Calculated properties

We ran r2SCAN+U+rVV10 on NaTl3Mn2Br9 (P-3m1) and found that its intraband plasma frequency is 0.88 eV, its √⟨v_F²⟩ is 2.83 ×10⁵ m/s, its λ × ρ$_{0}$ is 183 ×10⁻¹⁶ Ω m², its smallest intraband plasma frequency is 0.59 eV, its max. plasma freq. is 1.00 eV and its product of resistivity and electron mean free path along the most favourable axis is 147 ×10⁻¹⁶ Ω m².

We ran r2SCAN+rVV10 on Bi$_{3}$MnCa$_{6}$N$_{2}$ (I4/mmm) (remark: the magnetic order is undecided) and found that its magnetic moment per atom is 0.4 μB per atom.

We ran r2SCAN shifted to the HSE06 gap on LiMnAs (P4/nmm) and found that its calculated E$_{onset}$ − E$_{g}$ is 0.71 eV, its optical absorption edge at 10 μm⁻¹ (direct transitions only) is 2.47 eV, its α at 589 nm (direct transitions only) is 0.80 per μm and its maximum theoretical PV efficiency for a 0.5-micrometer-thick absorber (direct absorption only) is 12.9 %.

We ran r2SCAN+SOC on VCuK$_{2}$Se$_{4}$ (Fddd) (remark: The undoped crystal's own electrons and holes change the coefficient by 10 μV/K or more up to 10¹⁸ per cm³ at 900 K, and the second set's often at heavier doping and lower temperature too. Those values hang on the gap, and on giving electrons and holes the same relaxation time. r2SCAN usually makes a gap too narrow) and found that its Seebeck coefficient α at 600 K without doping is 307 μV/K and its Seebeck coefficient α at 900 K without doping is 276 μV/K.

We ran r2SCAN on TmNaS$_{2}$ (R$\bar{3}$m) (T/K = 600) and found that its median mean free path of heat-carrying phonons is 9.2 nm, its median heat-carrier speed is 2.3 km s⁻¹ and its τ$_{median}$ of heat-conducting phonons is 4.2 ps.

When ZnIr$_{3}$Fe$_{2}$ (P4/mmm) is calculated with r2SCAN, the unscreened plasma energy of the conduction electrons is 5.16 eV, the lowest of the three principal unscreened plasma energies is 4.32 eV, the lowest plasmon frequency is 20.88 eV, the solar energy absorption of an opaque layer is 43 %, the T$_{vis}$ of a 10 nm film is 14 % and the hyperbolic bandwidth is 0.00 eV.

When Fe$_{2}$ZrSi$_{2}$ (I4/mmm) is calculated with r2SCAN, the mean-field critical temperature is 2110 K, the T$_{CW}$ is 1880 K and the magnon band width is 865 meV.

When Pt$_{6}$RhLa$_{2}$B (R$\bar{3}$m) is calculated with r2SCAN, the boron electric field gradient (V$_{zz}$) is -0.02 ×10²¹ V/m².

We ran r2SCAN+U on goethite (FeO$_{2}$H) (Pnma) (T/K = 300) and found that its ω at 50% κ$_{ph}$ accumulation is 81 cm-1 and its ω at 90% κ$_{ph}$ accumulation is 226 cm-1.

When interstitial H in Cu2GaAlO4 (P-3m1) (in the growth that favours it most) is calculated with r2SCAN with HSE06 band edges, the formation energy E$_{f}$ of the defect with charge 0 for a Fermi level at the top of the valence band is 1.80 eV and the formation energy E$_{f}$ of the defect with charge -1 for a Fermi level at the top of the valence band is 4.18 eV.

When a boron-site vacancy in Ba$_{3}$Si$_{2}$B$_{6}$O$_{16}$ (P$\bar{1}$) (2i site, fractional coordinates 0.48, 0.09, 0.25, growth regime where this defect forms most readily) is calculated with r2SCAN with HSE06 band edges (remark: further charges may be stable), the formation energy E$_{f}$ of the defect with charge -3 for a Fermi level at the top of the valence band is 12.67 eV.

When NbTiS$_{4}$ (P2/m) is calculated with r2SCAN+rVV10, the magnetic moment per atom is 0.0 μB per atom.

We ran SevenNet-0 (machine-learned potential) on SnSi$_{5}$C$_{4}$Ge$_{2}$ (P3m1) and found that its bulk elastic modulus is 122 GPa.

We ran r2SCAN+U+rVV10 on MnMgRb$_{2}$Br$_{6}$ (R$\bar{3}$m) and found that its E$_{hull}$ is 14 meV atom⁻¹ and its ρ$_{calc}$ is 3.99 g cm⁻³.

We ran SevenNet-l3i5 (machine-learned potential) on CuRb$_{2}$F$_{5}$ (P4/mmm) (remark: not the ground state) and found that its lowest ω$_{opt}$(Γ) (< 0 if imaginary) is 61.36 cm-1.

We ran r2SCAN+rVV10 with HSE06 band edges on a lithium-site vacancy in HgLiCsTe$_{2}$ (I$\bar{4}$m2) (in the growth environment that most promotes this defect) (remark: further charges may be stable) and found that its formation energy for E$_{F}$ in the middle of the band gap is 0.21 eV.

We ran r2SCAN on Al$_{2}$S$_{3}$ (Cc) (T/K = 600) and found that its lattice contribution to the thermal conductivity is 5.5 W/m-K, its lattice contribution to thermal conductivity in the isotopically pure limit is 5.5 W/m-K, its lattice thermal conductivity at a grain size of 100 nm is 3.8 W/m-K, its lattice thermal diffusivity α$_{L}$ is 3.1 mm²/s, its volumetric heat capacity at constant volume is 1.81 MJ/(m³ K) and its heat-capacity-weighted anharmonic phonon linewidth as a percentage of frequency is 1.8.

When Hg2Zn2Se3Te (Cm) is calculated with BEEF-vdW, the lowest ω$_{opt}$(Γ) (< 0 if imaginary) is 18.44 cm-1.

When Zn$_{3}$BaSb$_{3}$ (P6$_{3}$/m) is calculated with r2SCAN+rVV10, the g(E$_{F}$) is 0.38 per eV per atom.

We ran r2SCAN on moissanite-6H (SiC) and found that its powder SHG coefficient is 6.06 pm/V, its largest second-harmonic generation d coefficient for all-parallel polarisations is 10.5 pm/V and its Miller's rule coefficient Δ is 0.034 pm/V.

We ran r2SCAN on Sn$_{2}$Pd$_{8}$Se (C2/m) and found that its nearest-neighbour bond length d(Pd–Se) is 2.42 angstrom and its nearest-neighbour bond length d(Pd–Sn) is 2.72 angstrom.

We ran r2SCAN+rVV10 on C$_{6}$H$_{4}$Ag$_{2}$N$_{4}$ (P2$_{1}$/c) and found that its elastic constant C$_{46}$ is 9.6 GPa.

When ZnMgSr$_{3}$ (Cmcm) is calculated with r2SCAN, the g(E$_{F}$) is 0.80 per eV per atom.

We ran r2SCAN on MgSc$_{3}$O (Cm) and found that its nearest-neighbour bond length d(Sc–O) is 1.99 angstrom, its nearest-neighbour bond length d(Mg–O) is 2.52 angstrom and its distance between nearest magnesium atoms is 3.21 angstrom.